Simulation summary

MACE-MPA-0 (machine-learned potential) run on Ta2Rh2GaAl (P-6m2) finished: unit cell volume = 92.65 Å³, number of formula units Z = 1, volume per atom = 15.44 Å³